Task: estimate the an optimally tuned hybrid (PBE-based) result for CsLiLu2Se4 [R-3m, rhombohedral].
Answer: tuned short-range exact-exchange admixture 35.4 % and Wannier spread Ω of the orbital used for tuning 2.53 Å²

Task: estimate the DFT (PBE) result for a (001)-oriented surface of gamma-TaNO (19.3-Å-thick slab).
Answer: E_surf 1.1 J/m²

Q: What does DFT (PBE) give for ScInN2 [P3m1, trigonal] ((0001) in-plane biaxial strain of +1.2%)?
A: The V/N is 15 A^3/atom.

Task: estimate the AMSET in r2SCAN with spin-orbit coupling result for Li4AgCl5 [I4/mmm, tetragonal] (temperature: 300, carriers: electrons, doping: 19).
Answer: μe (AMSET, 300 K) 11 cm²/Vs and n-type Seebeck coefficient S (10¹⁹ cm⁻³, 300 K, AMSET) -230 μV K⁻¹

Q: What does DFT (r2SCAN) give for Li2PdH3 [Immm, orthorhombic]?
A: The formation energy with respect to competing phases is 16 meV/atom.

Task: estimate the DFT-LDA result for Zr2HfCN2 [I4/mmm, tetragonal].
Answer: V/N 12 A^3/atom

Q: What does DFT (r2SCAN) give for MnAs3 [Im-3, cubic]?
A: The D_calc is 5.61 g cm⁻³, the formation energy with respect to competing phases is 61 meV/atom, the atomization energy per atom is 3.12 eV per atom and the density of states at the Fermi energy is 0.40 per eV per atom.

Task: estimate the DFT (r2SCAN) result for ZrAlSi [Cmcm, orthorhombic].
Answer: α²F-weighted log-average phonon energy from r2SCAN 21.7 meV, defect-free London length λL with the r2SCAN functional 51 nm, ξ_clean (r²SCAN) 695 nm and r2SCAN product λ⟨ω²⟩ of EPC constant and mean square phonon frequency 304 meV²